Computed values

Compound	Space group	Functional	Result
nickel gallium selenide (NiGa2Se4)	I4/m	r2SCAN+rVV10	ρ 5.38 g/cm^3; atomisation energy per atom 3.63 eV/atom
ordered Mg0.5Zn0.5Se	P3m1	LDA	hole effective mass mh* harmonically averaged over directions 0.326 m₀